First-principles data

At the AM05+SOC level, CuMgSn [F4̄3m, No. 216] shows a density of states N(E) averaged over approximately EF ± 0.2 eV of 0.341 states/eV per atom and an average Fermi velocity of 9.739 10⁵ m/s. At the hybrid DFT (HSE06) level, CHf₂MoN₂ [Imm2, No. 44] shows a density of states N(E) averaged over approximately EF ± 0.2 eV of 0.267 states/eV per atom. According to DFT (LDA), the (001) surface of HfGa2-type Al₂Ti (6.0 Å thin film) has a density of states N(E) averaged over approximately EF ± 0.2 eV of 0.435 states/eV per atom. According to DFT (r2SCAN), Cu₄LiSc [F4̄3m, No. 216] has a density of states N(E) averaged over approximately EF ± 0.2 eV of 0.639 states/eV per atom.